First-principles data

Formula	Symmetry	Method	Result
triclinic Ca3LaCr2Ti2O12	P1	r2SCAN+U	unit cell volume (Z = 1) 223.8 Å³
orthorhombic AgNi2GaF8	Cmmm	r2SCAN meta-GGA	unit cell volume (24 atoms) 292.6 Å³
Dy2V5Rh3	Ibam	DFT (PBE)	unit cell volume (40 atoms) 710.4 Å³; volume per atom 17.76 Å³
triclinic Cr3O4	P-1	r2SCAN+U	unit cell volume (7 atoms) 76.30 Å³